DFT results

monoclinic ZrPt2Zn2 [P21/m, #11] by r²SCAN => interband ε2 (0.5 eV) 43, interband ε2 (0.75 eV) 36, interband ε2 (1 eV) 26, interband ε2 (1.25 eV) 27, interband ε2 (1.5 eV) 22, interband ε2 (2 eV) 18
orthorhombic ScNiB2 [Pnma, #62] by r²SCAN => interband ε2 (3 eV) 8.6, interband ε2 (5 eV) 7.1
TaNb6Zn [Amm2] by r²SCAN => interband ε2 (0.5 eV) 100, interband ε2 (0.75 eV) 75, interband ε2 (1 eV) 54, interband ε2 (1.25 eV) 43, interband ε2 (1.5 eV) 36, interband ε2 (2 eV) 28
monoclinic La5GeS5 [C2/m, #12] by r2SCAN+rVV10 => interband ε2 (3 eV) 3.3, interband ε2 (5 eV) 6.3
tetragonal ZrNb2Al5 [I4/mmm, #139] by r²SCAN => interband ε2 (3 eV) 22, interband ε2 (5 eV) 13
monoclinic Sc4PNS2 [P2/m, #10] by r²SCAN => interband ε2 (0.5 eV) 34, interband ε2 (0.75 eV) 13, interband ε2 (1 eV) 8.6, interband ε2 (1.25 eV) 7.5, interband ε2 (1.5 eV) 5.3, interband ε2 (2 eV) 3.8
orthorhombic Li13Si4 [Pbam, #55] by r²SCAN => interband ε2 (3 eV) 11, interband ε2 (5 eV) 6.5
rhombohedral Ca3Ta3VN8 [R-3m, #166] by r²SCAN => interband ε2 (0.5 eV) 14, interband ε2 (0.75 eV) 6.3, interband ε2 (1 eV) 2.6, interband ε2 (1.25 eV) 2.1, interband ε2 (1.5 eV) 1.8, interband ε2 (2 eV) 3.2
tetragonal TaMoPt2 [P4/mmm, #123] by r²SCAN => interband ε2 (0.5 eV) 38, interband ε2 (0.75 eV) 36, interband ε2 (1 eV) 36, interband ε2 (1.25 eV) 45, interband ε2 (1.5 eV) 39, interband ε2 (2 eV) 34
tetragonal MoRh6Pd [P4/mmm, #123] by r²SCAN => interband ε2 (0.5 eV) 189, interband ε2 (0.75 eV) 110, interband ε2 (1 eV) 72, interband ε2 (1.25 eV) 62, interband ε2 (1.5 eV) 58, interband ε2 (2 eV) 39
monoclinic Zr3Zn4Al2 [C2/m, #12] by r²SCAN => interband ε2 (0.5 eV) 24, interband ε2 (0.75 eV) 25, interband ε2 (1 eV) 26, interband ε2 (1.25 eV) 23, interband ε2 (1.5 eV) 20, interband ε2 (2 eV) 17
orthorhombic NbRh [Pmma, #51] by r²SCAN => interband ε2 (3 eV) 22, interband ε2 (5 eV) 13
CaIrGe [Pnma] by r²SCAN => interband ε2 (0.5 eV) 44, interband ε2 (0.75 eV) 25, interband ε2 (1 eV) 22, interband ε2 (1.25 eV) 20, interband ε2 (1.5 eV) 18, interband ε2 (2 eV) 15
tetragonal LiSrMgAu2 [I-4m2, #119] by r²SCAN => interband ε2 (3 eV) 4.0, interband ε2 (5 eV) 3.6
orthorhombic Sc2Mo4Al3C3 [Cmcm, #63] by r²SCAN => interband ε2 (3 eV) 12, interband ε2 (5 eV) 10
Y2CuP [Amm2] by r²SCAN => interband ε2 (3 eV) 12, interband ε2 (5 eV) 8.0
Mn3Co4Al [I4/mmm] by r²SCAN => interband ε2 (0.5 eV) 105, interband ε2 (0.75 eV) 56, interband ε2 (1 eV) 29, interband ε2 (1.25 eV) 18, interband ε2 (1.5 eV) 12
hexagonal SrInSi [P63/mmc, #194] by r²SCAN => interband ε2 (3 eV) 15, interband ε2 (5 eV) 5.4
CaMnCoGe2 [I-4m2] by r²SCAN => interband ε2 (0.5 eV) 19, interband ε2 (0.75 eV) 17, interband ε2 (1 eV) 18, interband ε2 (1.25 eV) 17, interband ε2 (1.5 eV) 20, interband ε2 (2 eV) 17
orthorhombic Sr2Ag5Ga4 [Fmmm, #69] by r²SCAN => interband ε2 (0.5 eV) 73, interband ε2 (0.75 eV) 60, interband ε2 (1 eV) 43, interband ε2 (1.25 eV) 33, interband ε2 (1.5 eV) 24, interband ε2 (2 eV) 14
rhombohedral Zr2Mn3Ni [R-3m, #166] by r²SCAN => interband ε2 (0.5 eV) 40, interband ε2 (0.75 eV) 45, interband ε2 (1 eV) 45, interband ε2 (1.25 eV) 35, interband ε2 (1.5 eV) 28, interband ε2 (2 eV) 22
tetragonal CrFeRh6 [P4/mmm, #123] by r²SCAN => interband ε2 (3 eV) 18, interband ε2 (5 eV) 4.8
rhombohedral Ni4Zn3 [R-3, #148] by r²SCAN => interband ε2 (3 eV) 7.4, interband ε2 (5 eV) 7.9
triclinic Au5In2Ga [P1, #1] by r²SCAN => interband ε2 (0.5 eV) 125, interband ε2 (0.75 eV) 91, interband ε2 (1 eV) 55, interband ε2 (1.25 eV) 39, interband ε2 (1.5 eV) 31, interband ε2 (2 eV) 20
YZr2Ga6 [P6/mmm] by r²SCAN => interband ε2 (0.5 eV) 22, interband ε2 (0.75 eV) 22, interband ε2 (1 eV) 29, interband ε2 (1.25 eV) 28, interband ε2 (1.5 eV) 25, interband ε2 (2 eV) 20
hexagonal La3Mg3Ir2Au [P-62m, #189] by r²SCAN => interband ε2 (0.5 eV) 87, interband ε2 (0.75 eV) 50, interband ε2 (1 eV) 37, interband ε2 (1.25 eV) 30, interband ε2 (1.5 eV) 24, interband ε2 (2 eV) 20
L21 Fe2TiSb by r²SCAN => interband ε2 (3 eV) 22, interband ε2 (5 eV) 9.4
tetragonal TiFeRh4Zn2 [P4/mmm, #123] by r²SCAN => interband ε2 (3 eV) 25, interband ε2 (5 eV) 7.6
tetragonal SrCuSi3 [I4mm, #107] by r²SCAN => interband ε2 (3 eV) 18, interband ε2 (5 eV) 8.0
L21 MnCo2As by r²SCAN => interband ε2 (0.5 eV) 20, interband ε2 (0.75 eV) 7.2, interband ε2 (1 eV) 4.5, interband ε2 (1.25 eV) 4.6, interband ε2 (1.5 eV) 5.8, interband ε2 (2 eV) 9.6
tetragonal UIr2Si2 [I4/mmm, #139] by r²SCAN => interband ε2 (0.5 eV) 16, interband ε2 (0.75 eV) 18, interband ε2 (1 eV) 26, interband ε2 (1.25 eV) 45, interband ε2 (1.5 eV) 27, interband ε2 (2 eV) 21
tetragonal TiMo2 [I4/mmm, #139] by r²SCAN => interband ε2 (3 eV) 21, interband ε2 (5 eV) 15